First-principles data

[r2SCAN+rVV10] Rb3Ba2NpSe6 [C2/m]: E_hull = 31 meV per atom, cohesive energy per atom = 4.09 eV/atom, ρ = 4.89 g/cm3, ΔHf (incl. SOC) = -1.762 eV/atom